With optB88-vdW, we obtain for tetragonal Sc3NiZn2 (P4/mmm) a formation energy of -0.46 eV per atom.

Calculations on cubic Ag7Pt (Fm-3m) with r2SCAN yield a density of 11.67 g/cm³, a mean distance to the nearest neighbour of 2.880 Å, a lattice constant a of 8.147 Å and a mean distance from the Ag site to its 12 nearest neighbours of 2.880 Å.